{"formula": "FeRuRhGe", "sg": "F-43m", "xc": "r²SCAN", "cell volume [Å³]": 214.1, "number of formula units Z": 4}
{"formula": "TiWMoIr", "sg": "F-43m", "xc": "PET-OMat-S (machine-learned potential)", "volume of the conventional unit cell [Å³]": 247.1, "number of formula units Z": 4}
{"formula": "WO2(SeO3)", "sg": "P21/c", "xc": "r2SCAN+D4", "volume of the unit cell [Å³]": 385.8, "number of formula units Z": 4, "volume per atom [Å³]": 13.78}
{"formula": "Zn3S2Se", "sg": "Cc", "xc": "PET-OMAD-S (machine-learned potential)", "unit-cell volume (24 atoms) [Å³]": 485.0, "volume per atom [Å³]": 20.21}
{"formula": "Gd9O6N5", "sg": "P2/m", "xc": "GGA-PBE", "volume of the unit cell (20 atoms) [Å³]": 313.2}
{"formula": "SrCaZn4Bi4", "sg": "P2/m", "xc": "SevenNet-l3i5 (machine-learned potential)", "unit cell volume [Å³]": 294.3, "number of formula units Z": 1, "volume per atom [Å³]": 29.43}
{"formula": "copper(I) tetrabromoaluminate", "sg": "I-4", "xc": "PET-OMAD-S+D3(BJ) (machine-learned potential)", "unit-cell volume (12 atoms) [Å³]": 308.1}
{"formula": "Ba4N2HCl", "sg": "R-3m", "xc": "MACE-MPA-0 (machine-learned potential)", "unit-cell volume (hexagonal axes) [Å³]": 637.8, "number of atoms in the cell": 24}
{"formula": "monoclinic FePO4", "sg": "P21/c", "xc": "r2SCAN+U", "cell volume V (24 atoms) [Å³]": 332.9}
{"formula": "KNaMg2P2", "sg": "P4mm", "xc": "r²SCAN", "unit-cell volume (6 atoms) [Å³]": 139.8, "volume per atom [Å³]": 23.30}
{"formula": "Rb3Sr2PaSe6", "sg": "C2/m", "xc": "r2SCAN+rVV10", "cell volume [Å³]": 790.1, "number of atoms in the cell": 24}
{"formula": "BeHg3S4", "sg": "P-43m", "xc": "MACE-MPA-0 (machine-learned potential)", "unit cell volume (Z = 1) [Å³]": 185.0}
{"formula": "thallium bismuth telluride", "sg": "R-3m", "xc": "WC", "unit cell volume (hexagonal axes, Z = 3) [Å³]": 402.3, "volume per atom [Å³]": 33.53}
{"formula": "MgIrGa", "sg": "I4mm", "xc": "GGA-PBEsol", "volume of the unit cell [Å³]": 90.22, "number of atoms in the cell": 6}
{"formula": "FePdNi", "sg": "Imm2", "xc": "PET-OMat-S (machine-learned potential)", "unit cell volume (6 atoms) [Å³]": 73.08}
{"formula": "Zr4InBi", "sg": "Cmmm", "xc": "MACE-MPA-0 (machine-learned potential)", "unit cell volume (Z = 2) [Å³]": 273.5}